Computed values

When tetragonal CdSe₄SiTl₂ (space group I4̄2m, no. 121) is calculated with r²SCAN+rVV10, the volume of the unit cell (Z = 2) is 426.4 Å³.
When rock salt PbSe is calculated with PBE, the volume of the unit cell is 240.5 Å³ and the number of formula units Z is 4.
When trigonal BiITe (space group P3m1, no. 156) is calculated with PBE, the volume of the unit cell (3 atoms) is 128.6 Å³.
When orthorhombic MgZr₃ (space group Fmmm, no. 69) is calculated with MACE-MPA-0 (machine-learned potential), the volume of the unit cell is 357.7 Å³, the number of atoms in the cell is 16 and the volume per atom is 22.36 Å³.
We ran PET-OMat-S (machine-learned potential) on Be2Mn (space group P63/mmc) and found that its volume of the unit cell (Z = 4) is 101.1 Å³.
When monoclinic Cr₂FeP₃ (space group P2₁/c, no. 14) is calculated with r2SCAN, the volume of the unit cell (24 atoms) is 303.4 Å³.
When monoclinic CaMg₄O₆Sr (space group C2/m, no. 12) is calculated with PBEsol, the volume of the unit cell (24 atoms) is 282.6 Å³.
We ran rVV10 on O (space group Cmme) and found that its volume of the unit cell is 95.55 Å³, its number of atoms in the cell is 8 and its volume per atom is 11.94 Å³.
We ran PBE on epsilon-Fe2N-type CW₂ and found that its volume of the unit cell is 114.0 Å³ and its number of formula units Z is 3.
When GdNiBi (space group F-43m) is calculated with r2SCAN, the volume of the unit cell (12 atoms) is 273.5 Å³.
When monoclinic Ba₂CaO₃ (space group C2/c, no. 15) is calculated with r2SCAN, the volume of the unit cell is 975.6 Å³ and the number of atoms in the cell is 48.
When PdBr2F (space group Immm) is calculated with HSE06+D3, the volume of the unit cell is 169.7 Å³, the number of atoms in the cell is 8 and the volume per atom is 21.21 Å³.
We ran PET-OMat-S (machine-learned potential) on MnP-type IrSi (space group Pnma) and found that its volume of the unit cell (8 atoms) is 116.2 Å³.
When monoclinic CaI₆Zr (space group C2/c, no. 15) is calculated with r²SCAN+rVV10, the volume of the unit cell is 1313 Å³, the number of formula units Z is 4 and the volume per atom is 41.02 Å³.
When orthorhombic HfN₄Zr₂ (space group Pnma, no. 62) is calculated with r2SCAN, the volume of the unit cell is 343.6 Å³ and the number of atoms in the cell is 28.
We ran r2SCAN on ReAl (space group P4/nmm) and found that its volume of the unit cell (4 atoms) is 56.44 Å³.
When Ir2AgPt3Ni2Al8 (space group Amm2) is calculated with PBEsol, the volume of the unit cell is 437.7 Å³ and the number of atoms in the cell is 32.
When Ga2Mg5Bi (space group I4/mmm) is calculated with PET-OMAD-S (machine-learned potential), the volume of the unit cell is 344.7 Å³ and the number of formula units Z is 2.
We ran PET-MAD-S 1.6 (machine-learned potential) on rhombohedral ordered AlP₀.₅As₀.₅ (space group R3m, no. 160) and found that its volume of the unit cell (hexagonal axes, 12 atoms) is 260.3 Å³.
When trigonal CdGeO₆Te (space group P312, no. 149) is calculated with HSE06, the volume of the unit cell is 108.2 Å³, the number of atoms in the cell is 9 and the volume per atom is 12.02 Å³.
We ran r2SCAN on rhombohedral AgNa₃S₆Se₂Y₄ (space group R3̄m, no. 166) and found that its volume of the unit cell (hexagonal axes, Z = 3) is 1107 Å³.
When monoclinic LuNb₃O₆ (space group Cm, no. 8) is calculated with r2SCAN, the volume of the unit cell (20 atoms) is 257.2 Å³ and the volume per atom is 12.86 Å³.
We ran HSE06 on cubic AgF₃Mn (space group Pm3̄m, no. 221) and found that its volume of the unit cell is 71.80 Å³, its number of atoms in the cell is 5 and its volume per atom is 14.36 Å³.
When monoclinic C₂Th (space group C2/c, no. 15) is calculated with r²SCAN+rVV10, the volume of the unit cell is 371.5 Å³, the number of formula units Z is 8 and the volume per atom is 15.48 Å³.
We ran r2SCAN on orthorhombic NbRh (space group Pmma, no. 51) and found that its volume of the unit cell is 187.7 Å³ and its number of formula units Z is 6.
We ran PBEsol on RuNiPtAl (space group F-43m) and found that its volume of the unit cell is 213.2 Å³ and its number of formula units Z is 4.
When hexagonal BMgO₃Rb (space group P6₃/mmc, no. 194) is calculated with PBEsol, the volume of the unit cell (12 atoms) is 138.7 Å³.
We ran r²SCAN+rVV10 on triclinic As₂S₅Si (space group P1̄, no. 2) and found that its volume of the unit cell is 1528 Å³ and its number of atoms in the cell is 64.
We ran PET-OMat-S (machine-learned potential) on tetragonal CoNiW₂ (space group P4/mmm, no. 123) (remark: not the ground state) and found that its volume of the unit cell (4 atoms) is 53.89 Å³.
When Sr2RhO4 (space group I4/mmm) is calculated with LDA (remark: doubtful), the volume of the unit cell is 182.4 Å³, the number of atoms in the cell is 14 and the volume per atom is 13.03 Å³.
We ran LDA on orthorhombic CCd₃Te (space group Pmmm, no. 47) and found that its volume of the unit cell is 109.4 Å³ and its number of formula units Z is 1.
When tetragonal CuFe₃Ni₂Si₁₂ (space group P4/mmm, no. 123) is calculated with r2SCAN, the volume of the unit cell is 232.2 Å³, the number of atoms in the cell is 18 and the volume per atom is 12.90 Å³.